{"formula": "(001)-oriented YNiPb surface", "sg": "#62", "case": "Y termination above NiPb", "xc": "r2SCAN meta-GGA", "workfunction [eV]": 3.2}
{"formula": "Ba4Zn4Ge19", "sg": "I-42m", "case": "(100) surface", "xc": "r2SCAN meta-GGA", "workfunction [eV]": 3.4}
{"formula": "(10-14)-oriented ZrNb₂Fe₉ surface", "sg": "#166", "xc": "r2SCAN meta-GGA", "workfunction [eV]": 3.9}
{"formula": "(20-1)-oriented GeNbSe surface", "sg": "#12", "xc": "r²SCAN+rVV10", "workfunction [eV]": 4.9}
{"formula": "(001)-oriented Mg₅Al₇O₁₆ surface", "sg": "#10", "case": "Mg termination above 2 O and MgAl", "xc": "r2SCAN meta-GGA", "workfunction [eV]": 5.4}
{"formula": "Zr2BN", "sg": "Cmcm", "case": "(001) surface, 4.8 Å film", "xc": "r2SCAN meta-GGA", "workfunction [eV]": 3.3}
{"formula": "(0001)-oriented HfIrSn surface", "sg": "#189", "case": "Ir₂Sn₃ termination above Hf₃Ir", "xc": "r2SCAN meta-GGA", "workfunction [eV]": 4.6}
{"formula": "(111)-oriented Fe₃Pt₄Al surface", "sg": "#47", "xc": "r2SCAN meta-GGA", "workfunction [eV]": 4.7}
{"formula": "(111)-oriented Sr₂₁In₈Pb₇ surface", "sg": "#225", "case": "In termination above Sr", "xc": "r2SCAN meta-GGA", "workfunction [eV]": 3.2}
{"formula": "W4BeB4", "sg": "C2/m", "case": "(11-2) surface", "xc": "r2SCAN meta-GGA", "workfunction [eV]": 4.7}
{"formula": "(100)-oriented Sr₂Pd₂Ag surface", "sg": "#127", "case": "film 18.5 angstroms in thickness", "xc": "r²SCAN+SOC", "workfunction [eV]": 2.4}
{"formula": "(100)-oriented Ca₆Ag₁₆N surface", "sg": "#229", "case": "Ca₄Ag₄N termination above 4 Ag", "xc": "r2SCAN meta-GGA", "workfunction [eV]": 3.1}